| Formula | Space group | Theory | Modulus of rigidity (G) [GPa] | Young modulus [GPa] |
|---|---|---|---|---|
| Nb2Ti2Te | P4/nmm, tetragonal | r2SCAN+rVV10 | 29 | 76 |